Computed values

[r2SCAN+rVV10] AgAuTe2 in I-42d: density = 9.77 g/cm³, cohesive energy = 2.93 eV/atom, states at Fermi level = 0.487 per eV per atom